DFT results

PBEsol with spin–orbit coupling run on LaOsGe3 (space group I4mm) finished: SC transition temperature (mu star = 0.10) = 0.38 K, SC transition temperature (mu star = 0.16) = 0.00 K
PBEsol with spin–orbit coupling run on ordered Hf0.5Ti0.5N (space group #123) finished: SC transition temperature (mu star = 0.10) = 15 K, SC transition temperature (mu star = 0.16) = 9.4 K
r2SCAN run on Rh2YSi (space group #194) finished: SC transition temperature (mu star = 0.10) = 0.00 K, SC transition temperature (mu star = 0.16) = 0.00 K
r2SCAN run on In2Ca2Sr2N (space group #141) finished: SC transition temperature (mu star = 0.10) = 0.00 K, SC transition temperature (mu star = 0.16) = 0.00 K
r2SCAN run on MoWV (space group #107) finished: SC transition temperature (mu star = 0.10) = 0.00 K, SC transition temperature (mu star = 0.16) = 0.00 K
r2SCAN run on Ru2Y3Ge3 (space group #63) finished: SC transition temperature (mu star = 0.10) = 0.38 K, SC transition temperature (mu star = 0.16) = 0.00 K
r2SCAN run on B2 ZnY (space group #221) finished: SC transition temperature (mu star = 0.10) = 2.2 K, SC transition temperature (mu star = 0.16) = 0.76 K
r2SCAN run on Cu2AlS3 (space group Imm2) finished: SC transition temperature (mu star = 0.10) = 0.00 K, SC transition temperature (mu star = 0.16) = 0.00 K